Computed values

crystal, symmetry, functional, remark, result
Th3Mg2Si3, P63/mcm, r²SCAN, -, magnetic moment 0.00 μB per formula unit
HfMnF6, Fm-3m, TPSS, other calculations of this phase find no net moment, total spin moment per formula unit 5.00 μB